First-principles data

formula  space group  functional  conventional cell volume (hexagonal axes, 18 atoms) [Å³]
BNbTe  R-3m  optB86b-vdW  303.5